Simulation summary

rhombohedral In2O (R-3m, rhombohedral) was studied in r2SCAN+D3(BJ), where its heat of formation equals -0.78 eV atom⁻¹.
tetragonal MgRuTaO6 (P42nm, tetragonal) was studied in r2SCAN shifted to the HSE06 gap, where its calculated onset–gap separation (E_onset − E_gap) equals 0.08 eV, its threshold energy for direct absorption of 10 per micrometer equals 2.71 eV, its α at 589 nm (direct transitions only) equals 0.00 per μm and its theoretical maximum power conversion efficiency of a 0.5 μm thick solar cell from direct absorption equals 12.6 %.
Within r2SCAN+rVV10, Sc5Pb3 (P63/mcm) (no spin) is found to have a D_calc of 7.33 g/cm³, a cohesive energy per atom of 4.41 eV atom⁻¹ and a DOS at the Fermi level of 0.621 per eV per atom.
Within r2SCAN + spin-orbit coupling, hexagonal BaAgP (P63/mmc, hexagonal) (remark: The undoped crystal's own electrons and holes change the coefficient by 10 μV/K or more up to 10¹⁸ per cm³ at 600 K and up to 10¹⁹ at 900 K, and the second set's often at heavier doping and lower temperature too. Those values hang on the gap, and on giving electrons and holes the same relaxation time. r2SCAN usually makes a gap too narrow. HSE06 gives these bands a gap of 0.74 eV) is found to have a Seebeck coefficient S of the undoped material at room temperature of 256 μV/K, a Seebeck coefficient S of the undoped material at 600 K of 154 μV/K and a Seebeck coefficient S of the undoped material at 900 K of 110 μV/K.
Within HSE06, Li3Fe2O6 (C2/m) is found to have a calculated minimum direct band gap of 0.99 eV.
Within r2SCAN, tetragonal Ca2MgPt3Ga4 (P-4m2, tetragonal) is found to have a calculated electronic band gap Eg with SOC included of 0.00 eV.
Sc2SbTe (P4/mmm) was studied in PBEsol, where its heat of formation equals -1.11 eV atom⁻¹.
Within r2SCAN, monoclinic Sr6La3Cu3Ti3O20 (Cm, monoclinic) is found to have an electron effective mass for density of states calculations of 5.3 m₀, an effective DOS Nc (T = 300 K) of 3.1e+20 cm⁻³, an energy separation to the next conduction band of the same spin of 0.29 eV, a hole mass of 0.89 m₀, a hole density-of-states effective mass of 1.7 m₀ and a Nv at room temperature of 5.6e+19 cm⁻³.
Within r2SCAN, Fe_Pt in cubic YbPt3 (Pm-3m, cubic) (1 in 24) (remark: 4f moments left out) is found to have an electronic DOS in a window of about ±0.4 eV centered on the Fermi energy of 0.676 states/eV per atom, a degree of spin polarisation around EF of -0.82 %, a total magnetic moment per cell of 4.431 μ_B and a largest on-site spin moment of 3.334 μ_B.
Ca2Ge (Pnma) was studied in HSE06 + spin-orbit coupling, where its Seebeck coefficient along a at zero doping and T = 600 K equals 463 μV/K, its Seebeck coefficient along a at zero doping and T = 900 K equals 279 μV/K, its Seebeck coefficient along b at zero doping and T = 600 K equals -659 μV/K, its Seebeck coefficient along b at zero doping and T = 900 K equals -480 μV/K, its Seebeck coefficient along c at zero doping and T = 600 K equals -364 μV/K and its Seebeck coefficient along c at zero doping and T = 900 K equals -332 μV/K.
NbSb2(10-1)/Zr2N2S(0001) was studied in r2SCAN+rVV10, where its shortest film–substrate distance equals 2.19 angstrom and its interface dipole equals 0.42 eV.
Within HSE06, Be2SeS (P-4m2) is found to have an ion-clamped dielectric constant of 5.24, a RI of 2.29, a birefringence of 0.002, a sub-bandgap reflectance of 0.154 and an electronic part of the polarisability (αel) of 8.82 Å³ per formula unit.